Calculated properties

Na₆Cl₅I (Cmmm) by PET-MAD-S 1.6 (machine-learned potential) → unit cell volume (Z = 2) 577.4 Å³
NiPdSb2 (P-3m1) by r2SCAN+rVV10 → unit cell volume 74.64 Å³, number of atoms in the cell 4
CsClF₆ (R3̄m) by mBEEF → unit cell volume (hexagonal axes) 429.5 Å³, number of atoms in the cell 24
CaLa₂RhS₂O₄ (P1̄) by SevenNet-0 (machine-learned potential) → unit cell volume 172.4 Å³, number of formula units Z 1
Li₇MgSi₂ (P2₁/m) by PBE → unit cell volume (20 atoms) 315.6 Å³
K2Na2SeTe (P4mm) by r²SCAN → unit cell volume 191.4 Å³, number of atoms in the cell 6, volume per atom 31.90 Å³
Nb₂PdSi₂ (Immm) by HSE03 → unit cell volume 151.0 Å³, number of atoms in the cell 10
omeiite (OsAs2) (Pnnm) by PET-OMAD-S+D3(BJ) (machine-learned potential) → unit cell volume 98.31 Å³, number of atoms in the cell 6
Mo₂S₃Se (P3m1) by PBE+D3(BJ) → unit cell volume 107.0 Å³, number of formula units Z 1, volume per atom 17.84 Å³
WIr (Pnma) by PBE → unit cell volume (8 atoms) 121.5 Å³, volume per atom 15.19 Å³
zincospiroffite (Zn₂Te₃O₈) by PBE+D3 → unit cell volume (52 atoms) 770.1 Å³
Sr₆ZrSe₈ (Fm3̄m) by r²SCAN → unit cell volume (60 atoms) 1901 Å³